Computed values

Rh2NaGeAs (I4mm) by DFT (r2SCAN) -> resistivity times mean free path along worst axis 23.3 ×10⁻¹⁶ Ω m²